formula, space group, method, real part of the dielectric constant at a wavelength of 633 nm, imaginary dielectric function ε2(633 nm)
YRh4In3, #123, r2SCAN, 0.70, 21
La2Rh3ZnAs4, #115, r2SCAN, 3.8, 12
Nb4VMo5, #123, r2SCAN, -2.4, 22
Sr3In2Sn4, #12, r2SCAN, 10, 16